First-principles data

At the r²SCAN+U level, Ni2BaF6 in P-31m shows a volume of the unit cell (9 atoms) of 136.7 Å³ and a volume per atom of 15.19 Å³. According to PBEsol, cubic CdKF3 in Pm-3m has a volume of the unit cell (Z = 1) of 85.01 Å³ and a volume per atom of 17.00 Å³. According to PBEsol, In2GaLa3 in P4/mmm has a volume of the unit cell (6 atoms) of 169.1 Å³ and a volume per atom of 28.18 Å³. At the PBEsol level, Cd2CaP2 in P-3m1 shows a volume of the unit cell (5 atoms) of 108.5 Å³.